First-principles data

SevenNet-0 (machine-learned potential) gives NaPdTl2F6 (space group I4/mmm, No. 139) a volume of the conventional unit cell of 327.7 Å³ and a number of atoms in the cell of 20.
DFT-r2SCAN predicts that CaScSi (space group I4/mmm, No. 139) has a cell volume V (Z = 4) of 293.4 Å³ and a volume per atom of 24.45 Å³.
DFT-r2SCAN predicts that IrCo6Ni5 (space group Cmmm, No. 65) has a volume of the unit cell (24 atoms) of 265.0 Å³ and a volume per atom of 11.04 Å³.
DFT-r2SCAN gives Mg2IrH3 (space group Fmm2, No. 42) a volume of the unit cell (24 atoms) of 269.8 Å³ and a volume per atom of 11.24 Å³.